Computed values

Task: estimate the a learned potential, harmonic, at constant volume, on a structure that the potential relaxed and DFT didn't result for rhombohedral BeY₆Br₁₂ (space group R-3).
Answer: harmonic phonon heat capacity at 298 K calculated with a machine-learned potential 450 J/(mol K)

Q: What does PET-MAD, harmonic, at constant volume, on a structure that the potential relaxed and DFT didn't give for orthorhombic Cu₄Ti₃Ca₃ (space group Pmmn)?
A: The harmonic phonon heat capacity at 298 K calculated with a machine-learned potential is 237 J/(mol K).

Task: estimate the PET-MAD, harmonic, at constant volume, on a structure that the potential relaxed and DFT didn't result for Ga5RuO4 (space group C2/m).
Answer: harmonic phonon heat capacity at 298 K calculated with a machine-learned potential 202 J/(mol K)

Q: What does a learned potential, harmonic, at constant volume, without any electrons' part, on a structure that the potential relaxed and DFT didn't give for trigonal ZnO₃H₄ (space group P31c)?
A: The harmonic phonon heat capacity at 298 K calculated with a machine-learned potential is 107.2 J/(mol K).

Task: estimate the PET-MAD, harmonic, at constant volume, on a structure that the potential relaxed and DFT didn't result for monoclinic AgBaC (space group C2/m).
Answer: harmonic phonon heat capacity at 298 K calculated with a machine-learned potential 59.7 J/(mol K)

Task: estimate the a learned potential, harmonic, at constant volume, without any electrons' part, on a structure that the potential relaxed and DFT didn't result for cubic holmium hexaboride (HoB₆) (space group Pm-3m) (element: Ho).
Answer: harmonic phonon heat capacity at 298 K calculated with a machine-learned potential 94.5 J/(mol K)

Task: estimate the a learned potential, harmonic, at constant volume, without any electrons' part, on a structure that the potential relaxed and DFT didn't result for orthorhombic aluminum tetraoxycarbide (Al₄CO₄) (space group Cmc2₁).
Answer: harmonic phonon heat capacity at 298 K calculated with a machine-learned potential 140.4 J/(mol K)

Task: estimate the a learned potential, harmonic, at constant volume, without any electrons' part, on a structure that the potential relaxed and DFT didn't result for monoclinic gallium vanadate (GaVO₄) (space group C2/m).
Answer: harmonic phonon heat capacity at 298 K calculated with a machine-learned potential 108.0 J/(mol K)